Fe4Ga3Ge (iron gallium germanide) (space group #146) was studied in MACE-MPA-0 (machine-learned potential), where its unit cell volume (hexagonal axes) equals 320.3 Å³ and its number of atoms in the cell equals 24.
Zn2SnSiO6 (space group #14) was studied in rigid-ion Morse (force field), where its unit-cell volume equals 194.0 Å³ and its number of formula units Z equals 2.
Cr3Ta8O24 (chromium tantalum oxide) (space group #10) was studied in r2SCAN+U, where its volume of the conventional unit cell equals 405.3 Å³ and its number of formula units Z equals 1.
MgBeZnTe3 (space group P3m1) was studied in r²SCAN, where its volume of the conventional unit cell (Z = 1) equals 169.3 Å³ and its volume per atom equals 28.21 Å³.
Within SevenNet-0 (machine-learned potential), HfTiSi2O8 (space group I-4m2) is found to have a cell volume V of 252.6 Å³, a number of atoms in the cell of 24 and a volume per atom of 10.52 Å³.
Ag3In3TeSe5 (space group #8) was studied in r²SCAN, where its cell volume equals 562.1 Å³ and its number of formula units Z equals 2.
Within spline MEAM (force field), R8 Si (space group #148) (remark: doubtful: this method may have relaxed the cell to another structure than the given one) is found to have a unit cell volume (hexagonal axes) of 413.1 Å³, a number of atoms in the cell of 24 and a volume per atom of 17.21 Å³.
Within PBEsol, Ta2TiVC4 (tantalum titanium vanadium carbide) (space group #12) is found to have a volume of the conventional unit cell (Z = 2) of 163.4 Å³.
Ga3AlBi3As (gallium aluminum bismuth arsenide) (space group #6) was studied in MACE-MPA-0 (machine-learned potential), where its cell volume (8 atoms) equals 245.0 Å³.
Within MACE-MPA-0 (machine-learned potential), Ag2BC2 (space group #139) (remark: doubtful: it relaxed to a cell whose proportions differ from the given one's by over 8%) is found to have a unit cell volume of 120.4 Å³ and a number of atoms in the cell of 10.
Within LDA, SrB6 (strontium boride) (space group #221) is found to have a cell volume of 70.70 Å³ and a number of atoms in the cell of 7.
Within PBEsol, FeRu2 intermetallic (space group #139) is found to have a unit-cell volume (6 atoms) of 75.10 Å³.